DFT results

At the r²SCAN with independent particles and HSE06's gap, at long wavelengths level, Hg3TiMoO2F8 [P-1, triclinic] shows a Δn(ω→0) in the IPA of 0.450 and an independent-particle refractive index in the long-wavelength limit of 2.01.
At the r²SCAN+rVV10 with independent particles and HSE06's gap, at long wavelengths level, InBr (indium(I) bromide) [Cmcm] shows a Δn(ω→0) in the IPA of 0.316 and an independent-particle refractive index in the long-wavelength limit of 2.72.
According to r²SCAN with independent particles and HSE06's gap, at long wavelengths, Ca4Hg3Zn4F18 [P-1] has a Δn(ω→0) in the IPA of 0.299 and an independent-particle refractive index in the long-wavelength limit of 1.75.
At the r²SCAN+rVV10 with independent particles and HSE06's gap, at long wavelengths level, Na$_{2}$SnO$_{2}$ (sodium stannite) [P2$_{1}$2$_{1}$2$_{1}$] shows a Δn(ω→0) in the IPA of 0.119 and an independent-particle refractive index in the long-wavelength limit of 2.02.
At the r²SCAN with independent particles and HSE06's gap, at long wavelengths level, pyroxene CaZnGe$_{2}$O$_{6}$ shows a Δn(ω→0) in the IPA of 0.048 and an independent-particle refractive index in the long-wavelength limit of 1.80.
At the r²SCAN+rVV10 with independent particles and r²SCAN+rVV10's gap, at long wavelengths level, Cd$_{2}$SnSiP$_{4}$ [I$\bar{4}$] shows a Δn(ω→0) in the IPA of 0.004 and an independent-particle refractive index in the long-wavelength limit of 3.23.
According to r²SCAN+rVV10 with independent particles and HSE06's gap, at long wavelengths, K$_{3}$Cu$_{2}$AuAs$_{2}$ [C2/m] has a Δn(ω→0) in the IPA of 0.404 and an independent-particle refractive index in the long-wavelength limit of 2.80.
According to r²SCAN with independent particles and HSE06's gap, at long wavelengths, ZrOSe [P2$_{1}$3] has a Δn(ω→0) in the IPA of 0.000 and an independent-particle refractive index in the long-wavelength limit of 2.76.
According to r²SCAN+rVV10 with independent particles and G0W0's gap, at long wavelengths, SnSi [F$\bar{4}$3m] has a Δn(ω→0) in the IPA of 0.000 and an independent-particle refractive index in the long-wavelength limit of 3.68.
According to r²SCAN+rVV10 with independent particles and r²SCAN+rVV10's gap, at long wavelengths, Cd2ZnTe3 [Imm2] has a Δn(ω→0) in the IPA of 0.013 and an independent-particle refractive index in the long-wavelength limit of 2.81.
At the r²SCAN with independent particles and HSE06's gap, at long wavelengths level, B2S3 [P1] shows a Δn(ω→0) in the IPA of 0.591 and an independent-particle refractive index in the long-wavelength limit of 2.11.
According to r²SCAN with independent particles and HSE06's gap, at long wavelengths, In$_{2}$(BF$_{4}$)F [P$\bar{1}$] has a Δn(ω→0) in the IPA of 0.090 and an independent-particle refractive index in the long-wavelength limit of 1.86.
According to r²SCAN+rVV10 with independent particles and HSE06's gap, at long wavelengths, SbSeBr (antimony selenobromide) [Pnma] has a Δn(ω→0) in the IPA of 0.390 and an independent-particle refractive index in the long-wavelength limit of 2.99.
According to r²SCAN with independent particles and G0W0's gap, at long wavelengths, Ca$_{2}$TiSnO$_{6}$ [P2$_{1}$/c] has a Δn(ω→0) in the IPA of 0.023 and an independent-particle refractive index in the long-wavelength limit of 2.02.
At the r²SCAN with independent particles and r²SCAN's gap, at long wavelengths level, KGeSiH [C2/m] shows a Δn(ω→0) in the IPA of 0.695 and an independent-particle refractive index in the long-wavelength limit of 2.99.
According to r²SCAN with independent particles and HSE06's gap, at long wavelengths, Li$_{4}$SiS$_{4}$ (lithium orthothiosilicate) [Pnma] has a Δn(ω→0) in the IPA of 0.037 and an independent-particle refractive index in the long-wavelength limit of 2.01.
According to r²SCAN+rVV10 with independent particles and HSE06's gap, at long wavelengths, LiBeP [P4/nmm] has a Δn(ω→0) in the IPA of 0.122 and an independent-particle refractive index in the long-wavelength limit of 2.81.
According to r²SCAN with independent particles and r²SCAN's gap, at long wavelengths, Sr2AgAs2H [P3m1] has a Δn(ω→0) in the IPA of 0.863 and an independent-particle refractive index in the long-wavelength limit of 3.40.
At the r²SCAN+rVV10 with independent particles and HSE06's gap, at long wavelengths level, Tc$_{2}$O$_{7}$ (technetium heptoxide) [Pbca] shows a Δn(ω→0) in the IPA of 0.105 and an independent-particle refractive index in the long-wavelength limit of 2.21.
At the r²SCAN+rVV10 with independent particles and HSE06's gap, at long wavelengths level, NaCuS [Pnma] shows a Δn(ω→0) in the IPA of 0.116 and an independent-particle refractive index in the long-wavelength limit of 2.45.
At the r²SCAN+rVV10 with independent particles and HSE06's gap, at long wavelengths level, Ra$_{3}$B$_{2}$Se$_{6}$ [R$\bar{3}$c] shows a Δn(ω→0) in the IPA of 0.334 and an independent-particle refractive index in the long-wavelength limit of 2.20.
At the r²SCAN with independent particles and HSE06's gap, at long wavelengths level, Li$_{2}$CuTaS$_{4}$ [P$\bar{4}$2m] shows a Δn(ω→0) in the IPA of 0.168 and an independent-particle refractive index in the long-wavelength limit of 2.05.
According to r²SCAN+rVV10 with independent particles and HSE06's gap, at long wavelengths, Hg2SnF4 [I4/m] has a Δn(ω→0) in the IPA of 0.363 and an independent-particle refractive index in the long-wavelength limit of 2.09.
At the r²SCAN+rVV10 with independent particles and HSE06's gap, at long wavelengths level, Ra$_{3}$Ga$_{2}$Se$_{6}$ [C2/c] shows a Δn(ω→0) in the IPA of 0.079 and an independent-particle refractive index in the long-wavelength limit of 2.34.